Task: estimate the DFT-PBEsol result for Cu2ZnGaTe4 [I-4] (+1% uniaxial strain along [100]).
Answer: electronic density of states near the Fermi level (within about 0.2 eV) 0.420 states/eV per atom, strain energy 0.514 meV atom⁻¹ and uniaxial tensile stress (negative in compression) 0.593 GPa

Task: estimate the DFT-r2SCAN result for CoSi (cobalt monosilicide) [R-3m, no. 166].
Answer: electronic density of states near the Fermi level (within about 0.2 eV) 0.704 states/eV per atom, mean carrier speed at the Fermi energy 3.744 10⁵ m/s, Drude ħω_p (rms average over x, y and z) 5.542 eV and (ρλ)_avg over directions 7.577 10⁻¹⁶ Ω m²

Task: estimate the GAM result for VTaSi [I4/mmm].
Answer: electronic density of states near the Fermi level (within about 0.2 eV) 0.827 states/eV per atom

Task: estimate the DFT-HSE06 result for FeB-type lanthanum monosilicide [Pnma, no. 62].
Answer: electronic density of states near the Fermi level (within about 0.2 eV) 0.700 states/eV per atom

Task: estimate the vdW-DF-cx result for a (100) slab of ZrTaC2 [P4/nmm, no. 129] (4.8 Å thick).
Answer: electronic density of states near the Fermi level (within about 0.2 eV) 0.443 states/eV per atom

Task: estimate the TPSS result for MgPb2ZnTe4 [P3m1, no. 156] (in the unit cell of MgHg2ZnTe4).
Answer: electronic density of states near the Fermi level (within about 0.2 eV) 0.046 states/eV per atom

Q: What does LDA (VWN) give for FeGaSn [F-43m, no. 216] (remark: not the ground state; doubtful)?
A: The electronic density of states near the Fermi level (within about 0.2 eV) is 0.942 states/eV per atom and the mean carrier speed at the Fermi energy is 3.973 10⁵ m/s.

Q: What does vdW-DF-C09 give for LaIr2 [Fd-3m]?
A: The electronic density of states near the Fermi level (within about 0.2 eV) is 0.549 states/eV per atom.

Task: estimate the SG4 result for HfPd5Zn [P4/mmm].
Answer: electronic density of states near the Fermi level (within about 0.2 eV) 0.564 states/eV per atom

Q: What does DFT-r2SCAN give for TiWPtAl3 [Amm2, no. 38] (uniaxial strain ε = -2% along [010])?
A: The electronic density of states near the Fermi level (within about 0.2 eV) is 0.276 states/eV per atom, the strain energy is 2.674 meV atom⁻¹ and the uniaxial tensile stress (negative in compression) is -2.928 GPa.

Q: What does PBEsol+D3(BJ) give for NpS (neptunium monosulfide) [Pm-3m, no. 221]?
A: The electronic density of states near the Fermi level (within about 0.2 eV) is 2.140 states/eV per atom, the mean carrier speed at the Fermi energy is 1.905 10⁵ m/s, the degree of spin polarisation around E_F is 80.79 %, the G_Hill is 62.89 GPa, the E_VRH is 161.0 GPa and the elastic stiffness c11 is 203.2 GPa.

Q: What does HLE17 give for SrAg3Al2 [P6/mmm, no. 191] (uniaxial strain ε = +1.5% along [0001])?
A: The electronic density of states near the Fermi level (within about 0.2 eV) is 0.487 states/eV per atom.

Task: estimate the DFT-HSE06 result for a (100) slab of TaNbW6 [Imm2, no. 44] (7.9 Å thick).
Answer: electronic density of states near the Fermi level (within about 0.2 eV) 0.712 states/eV per atom

Q: What does PBEsol+U+SOC give for NdNi2P2 [I4/mmm, no. 139]?
A: The electronic density of states near the Fermi level (within about 0.2 eV) is 0.336 states/eV per atom, the maximum spin magnetic moment on a single atom is 2.808 μ_B and the largest magnitude of the atomic orbital moment μ_L is 2.072 μ_B.

Q: What does DFT-r2SCAN give for Nb4TaC5 [I4/m, no. 87]?
A: The electronic density of states near the Fermi level (within about 0.2 eV) is 0.345 states/eV per atom, the G_Hill is 210.6 GPa, the E_VRH is 517.4 GPa, the elastic stiffness c11 is 643.2 GPa, the elastic stiffness c12 is 158.9 GPa and the elastic stiffness c13 is 148.0 GPa.

Task: estimate the DFT-r2SCAN result for the (11-20) surface of CuTiGe [P63mc] (8.1 Å film).
Answer: electronic density of states near the Fermi level (within about 0.2 eV) 0.682 states/eV per atom

Task: estimate the DFT (LDA) result for CaLaMn4As4 [P4/mmm, no. 123].
Answer: electronic density of states near the Fermi level (within about 0.2 eV) 1.165 states/eV per atom, degree of spin polarisation around E_F 17.45 % and maximum spin magnetic moment on a single atom 2.551 μ_B

Task: estimate the DFT-r2SCAN result for TiV2CrC4 [R3m, no. 160] (in the unit cell of ZrV2CrC4).
Answer: electronic density of states near the Fermi level (within about 0.2 eV) 0.404 states/eV per atom, degree of spin polarisation around E_F 15.36 % and maximum spin magnetic moment on a single atom 2.367 μ_B

Q: What does AM05 give for CoTaMo4 [Cmmm, no. 65] (in the unit cell of TiTaMo4)?
A: The electronic density of states near the Fermi level (within about 0.2 eV) is 1.082 states/eV per atom, the degree of spin polarisation around E_F is 7.62 % and the maximum spin magnetic moment on a single atom is 1.458 μ_B.

Task: estimate the DFT (LDA) result for Co2IrSi3 [P4/mmm] (on the lattice of Ru2IrSi3).
Answer: electronic density of states near the Fermi level (within about 0.2 eV) 0.794 states/eV per atom and maximum spin magnetic moment on a single atom 0.000 μ_B

Task: estimate the DFT (LDA) result for SrMgZn2Ge2 [P-3m1] (-1.6% biaxial strain in the (0001) plane).
Answer: electronic density of states near the Fermi level (within about 0.2 eV) 0.172 states/eV per atom

Task: estimate the DFT-r2SCAN result for a (10-10) slab of CrFe3Sb4 [P-3m1, no. 164] (6.8 Å thick).
Answer: electronic density of states near the Fermi level (within about 0.2 eV) 0.680 states/eV per atom, degree of spin polarisation around E_F -10.02 % and maximum spin magnetic moment on a single atom 3.449 μ_B

Q: What does DFT-r2SCAN give for Hf2VGe2 [P4/mbm, no. 127]?
A: The electronic density of states near the Fermi level (within about 0.2 eV) is 0.477 states/eV per atom, the G_Hill is 96.95 GPa, the E_VRH is 241.1 GPa, the elastic stiffness c11 is 260.2 GPa, the elastic stiffness c12 is 114.4 GPa and the elastic stiffness c13 is 102.7 GPa.

Q: What does DFT-r2SCAN give for Y2PtZn [P4/mmm] (on the lattice of Y2NiZn)?
A: The electronic density of states near the Fermi level (within about 0.2 eV) is 0.526 states/eV per atom, the mean carrier speed at the Fermi energy is 4.938 10⁵ m/s, the G_Hill is 45.15 GPa, the E_VRH is 118.3 GPa, the elastic stiffness c11 is 163.7 GPa and the elastic stiffness c12 is 84.08 GPa.

Q: What does DFT-r2SCAN give for MgScCu4 [F-43m] (-2% uniaxial strain along [111])?
A: The electronic density of states near the Fermi level (within about 0.2 eV) is 0.490 states/eV per atom, the strain energy is 3.480 meV atom⁻¹ and the uniaxial tensile stress (negative in compression) is -3.833 GPa.

Q: What does DFT (LDA) give for NbW3Al4 [Pm]?
A: The electronic density of states near the Fermi level (within about 0.2 eV) is 0.470 states/eV per atom.

Task: estimate the r2SCAN+rVV10 result for L12 ZrPt3 [Pm-3m, no. 221] (+1.5% (001) biaxial strain, out-of-plane dimension fixed).
Answer: electronic density of states near the Fermi level (within about 0.2 eV) 0.152 states/eV per atom, mean carrier speed at the Fermi energy 3.871 10⁵ m/s, strain energy 12.07 meV atom⁻¹ and avg. in-plane stress (+ = tension) 7.690 GPa

Task: estimate the MS2 result for CoNi2Li [P4/mmm, no. 123].
Answer: electronic density of states near the Fermi level (within about 0.2 eV) 0.788 states/eV per atom, mean carrier speed at the Fermi energy 3.184 10⁵ m/s, degree of spin polarisation around E_F -65.70 % and maximum spin magnetic moment on a single atom 1.866 μ_B

Q: What does BEEF-vdW give for TiAgZn6 [P4/mmm, no. 123]?
A: The electronic density of states near the Fermi level (within about 0.2 eV) is 0.402 states/eV per atom.

Task: estimate the DFT (LDA) result for TiIrRhPt [Pmmm, no. 47] (uniaxial strain ε = +1.5% along [100]).
Answer: electronic density of states near the Fermi level (within about 0.2 eV) 0.525 states/eV per atom and mean carrier speed at the Fermi energy 5.090 10⁵ m/s

Q: What does r2SCAN+SOC give for UReB3 [P63/mmc, no. 194] (under biaxial strain of +2.4% in the (0001) plane)?
A: The electronic density of states near the Fermi level (within about 0.2 eV) is 0.908 states/eV per atom, the strain energy is 25.48 meV atom⁻¹ and the avg. in-plane stress (+ = tension) is 14.07 GPa.

Task: estimate the WC result for Co2Al2Sn [P-3m1, no. 164] (in the unit cell of Co2Al2Ge).
Answer: electronic density of states near the Fermi level (within about 0.2 eV) 0.557 states/eV per atom